{"formula": "monoclinic La2AuSi", "sg": "P21/m", "xc": "r²SCAN", "reflectance at 450 nm [%]": 49, "reflectance at 550 nm [%]": 49, "reflectance at 633 nm [%]": 51, "reflectance at 650 nm [%]": 51}
{"formula": "tetragonal Nd2MgGe2", "sg": "P4/mbm", "xc": "r²SCAN", "reflectance at 450 nm [%]": 48, "reflectance at 550 nm [%]": 48, "reflectance at 633 nm [%]": 47, "reflectance at 650 nm [%]": 47}
{"formula": "tetragonal Pd2Pt6Zn", "sg": "P42/mnm", "xc": "r²SCAN", "reflectance at 450 nm [%]": 66, "reflectance at 550 nm [%]": 71, "reflectance at 633 nm [%]": 76, "reflectance at 650 nm [%]": 76}
{"formula": "tetragonal VIrPtZn", "sg": "P4mm", "xc": "r²SCAN", "reflectance at 450 nm [%]": 58, "reflectance at 550 nm [%]": 60, "reflectance at 633 nm [%]": 63, "reflectance at 650 nm [%]": 63}
{"formula": "orthorhombic WNiB", "sg": "Pnma", "xc": "r²SCAN", "reflectance at 450 nm [%]": 51, "reflectance at 550 nm [%]": 54, "reflectance at 633 nm [%]": 56, "reflectance at 650 nm [%]": 57}
{"formula": "tetragonal BaPdCuGe2", "sg": "I-4m2", "xc": "r²SCAN", "reflectance at 450 nm [%]": 47, "reflectance at 550 nm [%]": 53, "reflectance at 633 nm [%]": 56, "reflectance at 650 nm [%]": 58}
{"formula": "orthorhombic MgAgAu2", "sg": "Pmmn", "xc": "r²SCAN", "reflectance at 450 nm [%]": 75, "reflectance at 550 nm [%]": 84, "reflectance at 633 nm [%]": 87, "reflectance at 650 nm [%]": 87}
{"formula": "trigonal Y3AgGa2", "sg": "P-3m1", "xc": "r²SCAN", "reflectance at 450 nm [%]": 55, "reflectance at 550 nm [%]": 53, "reflectance at 633 nm [%]": 54, "reflectance at 650 nm [%]": 54}
{"formula": "rhombohedral MgTi3Ir4", "sg": "R-3m", "xc": "r²SCAN", "reflectance at 450 nm [%]": 52, "reflectance at 550 nm [%]": 49, "reflectance at 633 nm [%]": 50, "reflectance at 650 nm [%]": 51}
{"formula": "hexagonal Hf4Ga3", "sg": "P6/mmm", "xc": "r²SCAN", "reflectance at 450 nm [%]": 55, "reflectance at 550 nm [%]": 54, "reflectance at 633 nm [%]": 54, "reflectance at 650 nm [%]": 54}
{"formula": "monoclinic Ca2PdSi", "sg": "P21/m", "xc": "r²SCAN", "reflectance at 450 nm [%]": 39, "reflectance at 550 nm [%]": 50, "reflectance at 633 nm [%]": 52, "reflectance at 650 nm [%]": 53}
{"formula": "monoclinic ScZrTe3", "sg": "C2/m", "xc": "r2SCAN+rVV10", "reflectance at 450 nm [%]": 38, "reflectance at 550 nm [%]": 39, "reflectance at 633 nm [%]": 39, "reflectance at 650 nm [%]": 39}
{"formula": "rhombohedral Y8Si3PS4", "sg": "R-3m", "xc": "r²SCAN", "reflectance at 450 nm [%]": 31, "reflectance at 550 nm [%]": 34, "reflectance at 633 nm [%]": 37, "reflectance at 650 nm [%]": 37}
{"formula": "rhombohedral BaNi2Cu", "sg": "R3m", "xc": "r²SCAN", "reflectance at 450 nm [%]": 53, "reflectance at 550 nm [%]": 54, "reflectance at 633 nm [%]": 54, "reflectance at 650 nm [%]": 54}
{"formula": "orthorhombic Nb2PdPt3", "sg": "Pmm2", "xc": "r²SCAN", "reflectance at 450 nm [%]": 54, "reflectance at 550 nm [%]": 54, "reflectance at 633 nm [%]": 56, "reflectance at 650 nm [%]": 57}
{"formula": "monoclinic CuGeSe3", "sg": "C2/m", "xc": "r2SCAN+rVV10", "reflectance at 450 nm [%]": 32, "reflectance at 550 nm [%]": 31, "reflectance at 633 nm [%]": 36, "reflectance at 650 nm [%]": 37}
{"formula": "monoclinic Ca2Mg3Pt2", "sg": "C2/m", "xc": "r²SCAN", "reflectance at 450 nm [%]": 47, "reflectance at 550 nm [%]": 69, "reflectance at 633 nm [%]": 73, "reflectance at 650 nm [%]": 73}
{"formula": "monoclinic ordered Zr0.5Ti0.5Te2", "sg": "C2/m", "xc": "r2SCAN+rVV10", "reflectance at 450 nm [%]": 34, "reflectance at 550 nm [%]": 31, "reflectance at 633 nm [%]": 37, "reflectance at 650 nm [%]": 40}
{"formula": "tetragonal Hf2ZrPt", "sg": "P4/mmm", "xc": "r²SCAN", "reflectance at 450 nm [%]": 55, "reflectance at 550 nm [%]": 63, "reflectance at 633 nm [%]": 66, "reflectance at 650 nm [%]": 66}
{"formula": "KAu4In2", "sg": "I4/mcm", "xc": "r²SCAN", "reflectance at 450 nm [%]": 54, "reflectance at 550 nm [%]": 59, "reflectance at 633 nm [%]": 51, "reflectance at 650 nm [%]": 51}
{"formula": "cubic Pd6AuBi", "sg": "Fm-3m", "xc": "r²SCAN", "reflectance at 450 nm [%]": 56, "reflectance at 550 nm [%]": 57, "reflectance at 633 nm [%]": 63, "reflectance at 650 nm [%]": 65}
{"formula": "orthorhombic Sr4Au3Ge", "sg": "Pmm2", "xc": "r²SCAN", "reflectance at 450 nm [%]": 36, "reflectance at 550 nm [%]": 40, "reflectance at 633 nm [%]": 47, "reflectance at 650 nm [%]": 48}
{"formula": "tetragonal Sc3Mg", "sg": "P4/mmm", "xc": "r²SCAN", "reflectance at 450 nm [%]": 49, "reflectance at 550 nm [%]": 53, "reflectance at 633 nm [%]": 55, "reflectance at 650 nm [%]": 56}
{"formula": "hexagonal YCuIn", "sg": "P63/mmc", "xc": "r²SCAN", "reflectance at 450 nm [%]": 30, "reflectance at 550 nm [%]": 47, "reflectance at 633 nm [%]": 57, "reflectance at 650 nm [%]": 58}